PET-OMat-S+D3(BJ) (machine-learned potential) run on Sb2Se3S in Cm finished: volume of the unit cell = 608.1 Å³, number of formula units Z = 4